First-principles data

| formula | symmetry | theory | remark | result |
|---|---|---|---|---|
| IrPd2Al4 | Cmmm | DFT-HSE06 | - | D(E) averaged from about 0.2 eV below to about 0.2 eV above EF 0.254 states/eV per atom |
| Ta2V3Mo | R-3m | OFR2 | doubtful: it includes the strain energy of another functional's geometry | enthalpy of formation -0.16 eV/atom |